Calculated properties

Crystal; Symmetry; Case; experiment; Functional; Remark; Result
Y3LuB4; Cm; -0.8% biaxial strain in the (001) plane; -; MS-B86bl; -; calculated band gap 0.0 eV
TaRuPd2; P4/mmm; Hf_Ta center, 1 in 8; -; r2SCAN+SOC; -; substitution energy -0.9 eV
HgReO4Cl; C2/m; -; -; r2SCAN+rVV10 shifted to the HSE06 gap; -; "refractive index at 589 nm (along b) 1.95; refractive index at 589 nm (at 17° from a) 1.98; refractive index at 589 nm (at 46° from c) 2.11"
Hf2ZrMn; Cmcm; -; -; r2SCAN meta-GGA; With all its spins parallel, the crystal lies 21 meV per spin above this order in r2SCAN, which is far less than in the model. So its spins don't follow the model, and none of these values can be relied on; mean spins with what they induce (Mn) 2.78 μB
ZrN (100) [Fm-3m] contact to K2PtCl4 (111) [P4/mmm]; -; -; -; r2SCAN+rVV10 with HSE06 band edges; this method failed a lab check: a barrier's change between two metals on one substrate; "electron barrier 0.517 eV; hole barrier 2.55 eV"
Y2CoRh; P4/mmm; -; -; r2SCAN meta-GGA; -; "resistivity times mean free path along worst axis 28.7 ×10⁻¹⁶ Ω m²; spin polarisation of current 20 %"
wurtzite-stannite Cu2CdSiSe4; -; +2% uniaxial strain along [100]; -; DFT (PBEsol); -; lowest optical phonon at the zone centre (negative if imaginary) 37.80 cm⁻¹
CsAgSeBr6; P312; -; -; r2SCAN+rVV10; -; "energy above hull 101 meV/atom; cohesive energy 2.32 eV/atom; density 3.89 g/cm³"
θ-dinickel silicide; -; -; Ni2Si (Pnma): Young's modulus 160.88 GPa; r2SCAN meta-GGA; -; "shear modulus 68 GPa; Young's modulus 186 GPa"
Fe2AlVO6; P1; -; -; r2SCAN+U; -; bulk modulus 195 GPa
Sr2Ag2Zn15; R-3m; -; -; r2SCAN meta-GGA; -; "interband ε2 (3 eV) 11; interband ε2 (5 eV) 3.9"
Ga3Cm(BO3)4; R32; -; -; r2SCAN meta-GGA; -; "net moment 7 μB per formula unit; magnetisation 0.42 T"
HfTiNbMn3; I4/mmm; -; -; PET-OMat-S (machine-learned potential); -; volume 15 Å³/atom
AgCu2PS4; Pmn2_1; -; -; r2SCAN meta-GGA; -; "electron density of states mass 0.27 m_e; effective density of conduction states at 300 K 3.5e+18 per cm³; distance to the next conduction band 0.38 eV; hole mass 0.83 m_e; hole density of states mass 0.84 m_e; effective density of valence states at 300 K 1.9e+19 per cm³"
BaLaNpO6; P-31c; -; -; r2SCAN meta-GGA; -; "field gradient Vzz (Ba) 5.04 ×10²¹ V/m²; field gradient's asymmetry (Ba) 0.00; quadrupole coupling size (Ba) 28.7 MHz; highest NQR line (Ba) 14.4 MHz; field gradient Vzz (La) 19.0 ×10²¹ V/m²; field gradient's asymmetry (La) 0.00"
Pm-3m YB6(110) on P6422 TaSi2(0001), fit 3; -; -; -; r2SCAN+rVV10; -; "work of separation 3.04 J/m²; shortest distance across 1.98 Å; contact potential 1.35 eV"
indium trifluoride; Pnma; -; -; r2SCAN meta-GGA; -; "electrons per atom (filled shells, In 5s) 0.4; band centre from the valence band top (filled shells, In 5s) -4.40 eV; electrons per atom (filled shells, In 5p) 0.5; band centre from the valence band top (filled shells, In 5p) -2.77 eV; electrons per atom (filled shells, F 2p) 5.6; band centre from the valence band top (filled shells, F 2p) -1.58 eV"
Mn2NiIr; I-4m2; -; -; r2SCAN meta-GGA; -; formation energy -0.3 eV/atom
IrZn2Ga; P6_3/mmc; -; -; r2SCAN meta-GGA; -; "nearest neighbours (Ir–Ga) 2.43 Å; nearest neighbours (Ir–Zn) 2.60 Å"
SrCuSF; P4/nmm; -; -; r2SCAN meta-GGA; -; "mean on site force constant (Sr) 113 N/m; mean on site force constant (Cu) 34 N/m; mean on site force constant (S) 98 N/m; mean on site force constant (F) 87 N/m"
Ba8Sb5Te; I-4; -; -; r2SCAN+rVV10; -; "electrons per atom (filled shells, Te 5s) 1.9; band centre from the Fermi level (filled shells, Te 5s) -10.34 eV; electrons per atom (filled shells, Te 5p) 5.4; band centre from the Fermi level (filled shells, Te 5p) -2.16 eV"
(010) Cs2Zn(N3)4 surface; Pca2_1; outermost layer Cs (out of Cs2N2), subsurface half a plane of N, half a plane of N, half a plane of N, CsN2 (out of Cs2N2) and N; -; r2SCAN meta-GGA; -; outer atoms move out from slab middle (Cs) -0.50 Å
Hf2Ni2GaBi; I-42d; -; -; HSE06+SOC; -; "undoped Seebeck coefficient with scattering by density of states (300 K) -587 μV/K; undoped Seebeck coefficient with scattering by density of states (600 K) -295 μV/K; undoped Seebeck coefficient with scattering by density of states (900 K) -202 μV/K"
amorphous tantalum gallium oxide (Ta0.65Ga0.35O2.15); -; -; -; r2SCAN meta-GGA; a learned potential made the glass; static dielectric constant 13.483